DFT (PBEsol) run on ZnLiGe [No. 216] finished: unit cell volume = 190.3 Å³, number of formula units Z = 4
vdW-DF-cx run on GaCuAuLa [No. 160] finished: unit cell volume (hexagonal axes, Z = 3) = 246.0 Å³